Simulation summary

Q: What does r2SCAN+U+rVV10 give for monoclinic MnOAt$_{2}$ (space group C2/m)?
A: The D(E$_{F}$) with spin-orbit interaction is 0.29 per eV per atom.